Computed values

hybrid DFT (HSE06) gives SrSiAs2 (I-42d) a computed band gap of 1.4 eV.
DFT (r2SCAN) gives the rubidium chromium selenide RbCrSe2 (R3m) (600 K) a median speed (heat carriers along the worst direction) of 1.6 km/s and a median lifetime (heat carriers along the worst direction) of 5.5 ps.
DFT (PBEsol) predicts that a neutral missing gallium atom (9-fold site) in Rh-Ga compound Rh2Ga5 (P-1) (calculated in a cell of 28 atoms) has a density of states within about 0.4 eV of the Fermi level of 0.283 states/eV per atom.
DFT (r2SCAN) predicts that SrCa2Pd7B2 (R-3m) has a formation energy of -0.6 eV/atom.
r2SCAN+rVV10 predicts that Th6RuTe2 (P-62m) has a resistivity times mean free path along worst axis of 22.8 ×10⁻¹⁶ Ω m².
r2SCANh predicts that the potassium lithium tantalum oxide KLi6TaO6 (R-3m) has a computed widest gap near the Fermi level of 5.907 eV and a computed gap between filled and empty levels of 5.907 eV.
vdW-DF2 predicts that Ta5Mo3 (P4/mmm) has a computed band gap of 0.0 eV.
DFT (r2SCAN) predicts that CsLi2(OH)3 (P21/m) has a mean Bader charge (Cs) of 0.84 e, a mean Bader charge (Li) of 0.89 e, a mean Bader charge (O) of -1.40 e and a mean Bader charge (H) of 0.52 e.